According to DFT-r2SCAN, the (110) cubic Zr2C surface (terminated by a half-occupied layer of C, with Zr beneath) has a tensile surface stress τ averaged over in-plane directions of 1.3 N/m.
According to DFT-r2SCAN, hexagonal SrGaAsO (No. 186) (for T = 600 K) has a κL of 4.0 W/m-K, a κL (isotopically pure) of 4.1 W/m-K, a κph with boundary scattering for 100 nm grains of 3.2 W/m-K, a phononic thermal diffusivity of 2.1 mm²/s, a volumetric specific heat at constant volume of 1.94 MJ/(m³ K) and a heat-capacity-weighted anharmonic linewidth (% of frequency) of 2.3.
According to DFT-HSE06, hexagonal LaCo4B (No. 191) (ferromagnetically ordered) has a calculated band-gap energy of 0.00 eV.
According to r2SCAN+D3(BJ), orthorhombic GaCl (No. 63) (under uniaxial strain of +1.6% in the [001] direction) (remark: doubtful: it relaxed to a cell whose proportions differ from the given one's by over 8%) has a calculated lowest direct bandgap of 0.927 eV.